Calculated properties

With r²SCAN, we obtain for RbN<sub>3</sub> (I4/mcm, tetragonal) (at the lattice parameters of CsN<sub>3</sub>) a softest optical mode frequency at q = 0 (negative if unstable) of 49.79 cm-1, an average high-frequency dielectric constant of 2.255, a long-wavelength index of refraction (isotropic average) of 1.502 and a birefringence (n<sub>e</sub> − n<sub>o</sub>) of -0.175. Calculations on Y<sub>4</sub>Bi<sub>2</sub>S<sub>9</sub> (P-3c1, trigonal) with r²SCAN+rVV10 yield an electron effective mass of 1.70 mₑ. With r²SCAN+rVV10, we obtain for C<sub>12</sub>H<sub>11</sub>FeNO<sub>5</sub>S (P-1, triclinic) a conduction-band density-of-states effective mass of 8.0 mₑ, an effective density of states in the conduction band at 300 K of 5.6e+20 cm⁻³, an energy distance from the lowest conduction band to the next of 0.06 eV, a hole eff. mass of 25 mₑ, a valence-band density-of-states effective mass of 12 mₑ and a 300 K effective density of valence-band states N<sub>V</sub> of 1e+21 cm⁻³. Calculations on Ba<sub>2</sub>ZnTeO<sub>6</sub> (Fm-3m, cubic) with r²SCAN yield a √⟨u²⟩ per Cartesian component for Ba at 0 K of 0.034 angstrom, a √⟨u²⟩ per Cartesian component for Zn at 0 K of 0.044 angstrom, a √⟨u²⟩ per Cartesian component for Te at 0 K of 0.028 angstrom and a √⟨u²⟩ per Cartesian component for O at 0 K of 0.059 angstrom. Calculations on Rb3PaU2Te6 (C2/m) with r²SCAN+rVV10 yield a magnetization M of 0.0 μ_B/atom. Calculations on ScPaTi2O8 (I-4) with r²SCAN yield an electron effective mass of 10.00 mₑ. Calculations on AuAsO<sub>4</sub> (C2/c, monoclinic) with Boltzmann equation in the hybrid HSE06 yield a relative coherence contribution to the lattice thermal conductivity at 300 K (HSE06) of 2.27 %, a κ<sub>L</sub>,max/κ<sub>L</sub>,min at 300 K (HSE06, BTE) of 2.66, a HSE06-BTE phonon thermal conductivity at 300 K, minimised over all directions of 5.18 W/(m K), an average frequency-normalised phonon broadening at 300 K at the HSE06 level of 1.4 % and an average lattice thermal conductivity at 300 K from the Boltzmann transport equation (HSE06) of 9.90 W/(m K). With r²SCAN+rVV10, we obtain for Rb<sub>3</sub>Ac<sub>2</sub>PaS<sub>6</sub> (C2/m, monoclinic) a density of states at the Fermi level with spin-orbit coupling of 0.59 per eV per atom. Calculations on the (2 1 1) surface of B2 CsCl (CsCl termination above CsCl, from the bulk band edges) with r²SCAN+rVV10 yield a surface electron affinity (EA) of 0.2 eV. With HSE06, we obtain for MgGa<sub>2</sub>SiAs<sub>4</sub> (C2, monoclinic) a ρ of 4.411 g/cc and an average nearest-neighbor distance ⟨d<sub>NN</sub>⟩ of 2.422 angstrom. Calculations on Ti5Pt6Cu (Immm) with r²SCAN yield a density of states at the Fermi level with spin-orbit coupling of 0.55 per eV per atom and a spin-orbit-corrected cohesive energy E<sub>coh</sub> of 5.73 eV atom⁻¹. With r²SCAN, we obtain for Cu<sub>4</sub>MnSe<sub>4</sub> (I-42m, tetragonal) a magnetization M of 0.3 μ_B/atom. Calculations on Fe<sub>5</sub>O<sub>7</sub> (C2/m, monoclinic) with r²SCAN yield a magnetization M of 0.0 μ_B/atom. Calculations on Gd<sub>2</sub>Re<sub>3</sub>B<sub>6</sub> (C2/c, monoclinic) with r²SCAN yield an elastic stiffness C46 of -7.9 GPa. Calculations on SiGeS<sub>4</sub> (P2<sub>1</sub>, monoclinic) with r²SCAN+D3(BJ) yield a formation enthalpy of -0.7 eV atom⁻¹. Calculations on AgCuSe (Cm, monoclinic) with r²SCAN+rVV10 yield an average Bader charge of Ag of 0.22 e, an average Bader charge of Cu of 0.29 e and an average Bader charge of Se of -0.52 e. Calculations on Ag<sub>2</sub>Au<sub>3</sub>Ga<sub>2</sub> (C2/m, monoclinic) with r²SCAN yield an imaginary part of the interband dielectric function at 3 eV of 7.2 and an imaginary part of the interband dielectric function at 5 eV of 4.5. With r²SCAN+U, we obtain for monoclinic Li<sub>2</sub>Co(SO<sub>4</sub>)<sub>2</sub> (300 K) a κ<sub>lat</sub> (a axis) of 3.7 W/(m K), a κ<sub>lat</sub> (b axis) of 2.6 W/(m K) and a κ<sub>L</sub>,c of 3.5 W/(m K). Calculations on BiInS (C2/m, monoclinic) with r²SCAN+rVV10 and r²SCAN yield a dimensionless Fröhlich coupling strength for electrons of 0.226, an electron-polaron binding energy E<sub>b</sub> of 6.8 meV, an electron polaron effective mass of 0.15 mₑ, a Fröhlich polaron coupling constant for holes of 0.431, a polaron binding energy E<sub>p</sub> (holes) of 13 meV and an effective mass of the hole polaron of 0.31 mₑ. With MS-PBEl, we obtain for SnVS<sub>3</sub>Se (P3m1, trigonal) (at the lattice parameters of SnTaS<sub>3</sub>Se) a D(E) averaged from about 0.2 eV below to about 0.2 eV above E<sub>F</sub> of 0.448 states/eV per atom, a near-E<sub>F</sub> spin polarization of 79.61 % and a largest local spin magnetic moment μ<sub>spin</sub> of 1.349 μ_B. With r²SCAN, we obtain for Ge<sub>5</sub>Si<sub>10</sub>C (P3m1, trigonal) (+2% (0001) biaxial strain) a D(E) averaged from about 0.4 eV below to about 0.4 eV above E<sub>F</sub> of 0.057 states/eV per atom, a ΔE vs. the undeformed cell of 10.73 meV per atom and a mean biaxial stress (tension positive) of 4.223 GPa. With a dielectric-dependent hybrid+SOC, we obtain for the junction between β-(Al<sub>0.25</sub>Ga<sub>0.75</sub>)<sub>2</sub>O<sub>3</sub> and β-Al<sub>1.5</sub>In<sub>0.25</sub>Ga<sub>0.25</sub>O<sub>3</sub> on β-Al<sub>1.5</sub>In<sub>0.25</sub>Ga<sub>0.25</sub>O<sub>3</sub>(001) a conduction-band offset (second layer minus the first layer) of 0.464 eV, a calculated bandgap of the first layer of 5.608 eV and a calculated bandgap of the second layer of 6.341 eV. Calculations on Na3RhCl6 (sodium hexachlororhodate(III)) (P-31c) (300 K) with r²SCAN yield a frequency at which the normalised accumulated lattice thermal conductivity reaches 50% of 29 cm-1 and a frequency at which the normalised accumulated lattice thermal conductivity reaches 90% of 115 cm-1. Calculations on Ti<sub>3</sub>Nb<sub>3</sub>Sb<sub>2</sub> (Pmm2, orthorhombic) with r²SCAN yield a magnetization M of 0.0 μ_B/atom.